Calculated properties

When PtSe2 [P-3m1] is calculated with PBE0 (remark: it relaxed far from the starting structure), the highest phonon at Γ with LO-TO splitting is 244 cm⁻¹.